{"compound": "R-phase BiFeO₃", "system": "[0001], [112̄0] shear strain component = +5.4%", "method": "HSE06+BSE", "binding energy of the lowest direct exciton [eV]": 0.365, "energy of the lowest bright exciton [eV]": 3.192, "refractive index at 589 nm with excitons": 2.695, "expt.": "BiFeO3 (R3c): refractive index 2.6 (film, at 635 nm, transmission)"}
{"compound": "CaH2", "space_group": "Fm-3m", "system": "+1% biaxial strain in the (001) plane", "method": "HSE06+BSE", "binding energy of the lowest direct exciton [eV]": 0.577, "refractive index at 589 nm with excitons": 2.308}
{"compound": "magnesium yttrium bismuth oxide Mg₂YBiO₆", "space_group": "R3, No. 146", "method": "HSE06+BSE", "binding energy of the lowest direct exciton [eV]": 1.000, "energy of the lowest bright exciton [eV]": 3.062, "refractive index at 589 nm with excitons": 2.143}
{"compound": "LuScB₂O₆", "space_group": "R3̄, No. 148", "system": "+1% [0001] uniaxial strain", "method": "HSE06+BSE", "remark": "doubtful", "binding energy of the lowest direct exciton [eV]": 1.000, "energy of the lowest bright exciton [eV]": 5.568, "refractive index at 589 nm with excitons": 1.913}
{"compound": "MgSO₄", "space_group": "I4̄, No. 82", "system": "+0.5% [001] uniaxial strain", "method": "HSE06+BSE", "binding energy of the lowest direct exciton [eV]": 2.022, "refractive index at 589 nm with excitons": 1.495, "expt.": "unstrained MgSO4 (phase not stated): refractive index 1.56 (293 K)"}
{"compound": "MgSiO3", "space_group": "C2/m", "method": "HSE06+BSE", "binding energy of the lowest direct exciton [eV]": 0.804, "energy of the lowest bright exciton [eV]": 6.130, "refractive index at 589 nm with excitons": 1.747, "expt.": "MgSiO3 (clinoenstatite): refractive index 1.654 (at 589 nm, single value for biaxial crystal)"}
{"compound": "strontium oxide SrO₂", "space_group": "Pna2₁, No. 33", "method": "HSE06+BSE", "binding energy of the lowest direct exciton [eV]": 2.971, "energy of the lowest bright exciton [eV]": 4.638}
{"compound": "KSiO₂H", "space_group": "Cmcm, No. 63", "system": "in the KCO₂H lattice", "method": "G0W0+BSE", "binding energy of the lowest direct exciton [eV]": 1.008, "energy of the lowest bright exciton [eV]": 3.241, "refractive index at 589 nm with excitons": 1.742}
{"compound": "InNbO4", "space_group": "Cmcm", "method": "HSE06+BSE", "binding energy of the lowest direct exciton [eV]": 0.913, "energy of the lowest bright exciton [eV]": 4.473, "refractive index at 589 nm with excitons": 1.978}
{"compound": "C2H6Zn", "space_group": "P21/c", "method": "HSE06+BSE", "binding energy of the lowest direct exciton [eV]": 1.400, "energy of the lowest bright exciton [eV]": 4.639, "refractive index at 589 nm with excitons": 1.832}
{"compound": "titanium zirconium oxide TiZrO₄", "space_group": "Pmc2₁, No. 26", "system": "in the TiGeO₄ lattice", "method": "G0W0+BSE", "binding energy of the lowest direct exciton [eV]": 0.891, "energy of the lowest bright exciton [eV]": 4.394, "refractive index at 589 nm with excitons": 2.186, "expt.": "TiZrO4 (Pbcn): refractive index 2.2 (film, at 500 nm)"}
{"compound": "lithium oxide LiO", "space_group": "C2/m, No. 12", "system": "under 6 GPa", "method": "HSE06+BSE", "binding energy of the lowest direct exciton [eV]": 2.785, "energy of the lowest bright exciton [eV]": 4.511}
{"compound": "barium calcium fluoride BaCa₂F₆", "space_group": "Immm, No. 71", "system": "in the BaPb₂F₆ lattice", "method": "HSE06+BSE", "binding energy of the lowest direct exciton [eV]": 1.207, "energy of the lowest bright exciton [eV]": 6.999, "refractive index at 589 nm with excitons": 1.512}
{"compound": "BaCO₃", "space_group": "Imm2, No. 44", "method": "HSE06+BSE", "binding energy of the lowest direct exciton [eV]": 2.212, "refractive index at 589 nm with excitons": 1.743, "expt.": "BaCO3 (aragonite type, Pnma): refractive index 1.62 (average over the principal directions)"}
{"compound": "CdBiSbF8", "space_group": "Cm", "method": "HSE06+BSE", "binding energy of the lowest direct exciton [eV]": 1.136, "energy of the lowest bright exciton [eV]": 4.689, "refractive index at 589 nm with excitons": 1.843}
{"compound": "CsRbHOCl", "space_group": "P1, No. 1", "method": "HSE06+BSE", "binding energy of the lowest direct exciton [eV]": 0.965, "energy of the lowest bright exciton [eV]": 3.913, "refractive index at 589 nm with excitons": 1.711}
{"compound": "AlBN₂", "space_group": "Pmn2₁, No. 31", "system": "-1.5% isotropic strain within the (001) plane", "method": "HSE06+BSE", "binding energy of the lowest direct exciton [eV]": 0.383, "refractive index at 589 nm with excitons": 2.186}
{"compound": "Fr2KLaI6", "space_group": "Fm-3m", "method": "HSE06+BSE", "remark": "doubtful", "binding energy of the lowest direct exciton [eV]": 1.510, "energy of the lowest bright exciton [eV]": 2.994, "refractive index at 589 nm with excitons": 1.993}
{"compound": "calcium strontium titanium oxide Ca₂SrTi₂O₇", "space_group": "I4/mmm, No. 139", "system": "in the Ca₂SrHf₂O₇ lattice", "method": "HSE06+BSE", "binding energy of the lowest direct exciton [eV]": 0.473, "energy of the lowest bright exciton [eV]": 3.013, "refractive index at 589 nm with excitons": 2.341}
{"compound": "C₁₂H₁₀Cl₂HgN₂O₄", "space_group": "P1̄, No. 2", "method": "HSE06+BSE", "binding energy of the lowest direct exciton [eV]": 1.481}
{"compound": "tetragonal KN₃", "space_group": "I4/mcm, No. 140", "method": "G0W0+BSE", "binding energy of the lowest direct exciton [eV]": 3.100, "refractive index at 589 nm with excitons": 1.606}
{"compound": "TiO2", "space_group": "Fd-3m", "method": "HSE06+BSE", "binding energy of the lowest direct exciton [eV]": 1.215, "energy of the lowest bright exciton [eV]": 3.793, "refractive index at 589 nm with excitons": 1.937, "expt.": "TiO2 (anatase, I41/amd): refractive index 2.55 (visible); TiO2 (rutile, P42/mnm): exciton binding energy 6 meV"}
{"compound": "Fr2NiH4", "space_group": "I4/mmm", "system": "at 3 GPa", "method": "HSE06+BSE", "binding energy of the lowest direct exciton [eV]": 1.593, "energy of the lowest bright exciton [eV]": 2.064, "onset of strong absorption (10 per μm) [eV]": 2.055}
{"compound": "rubidium sodium scandium sulfide RbNaSc₂S₄", "space_group": "P6̄m2, No. 187", "method": "HSE06+BSE", "binding energy of the lowest direct exciton [eV]": 0.500, "energy of the lowest bright exciton [eV]": 3.051, "refractive index at 589 nm with excitons": 2.678}